Computed values

Task: estimate the DFT-PBEsol result for GaAlAg2Te4 (I-4, tetragonal).
Answer: bulk modulus 50 GPa

Task: estimate the DFT (r2SCAN) result for Rh2NiV (R-3m, rhombohedral).
Answer: net magnetic moment 0.12 μB per atom

Task: estimate the r2SCAN+rVV10 result for F-43m GaP(110) on P-3m1 CaMg2As2(0001).
Answer: work of separation 0.802 J/m², shortest distance across 2.45 Å and interface dipole 1.56 eV

Task: estimate the DFT (r2SCAN) result for PtNiCoTa (Pmmm, orthorhombic).
Answer: sizes of spin moments (with spin-orbit coupling, Co) 0.85 μB